Simulation summary

Cd1 Hg1 Se1 Te1 (R3m)
functional: r2SCAN+rVV10
volume of the conventional unit cell (hexagonal axes): 378.8 Å³
number of formula units Z: 3
volume per atom: 31.57 Å³